DFT results

With r²SCAN, we obtain for a (110)-oriented surface of orthorhombic K<sub>3</sub>NbSe<sub>2</sub>Te<sub>2</sub> [Fmm2, #42] (12.1 Å film) a surface energy of 0.20 J/m2.